Simulation summary

formula  space group  theory  bulk modulus [GPa]
AgIn2PSe2  I-4m2  DFT-PBEsol  58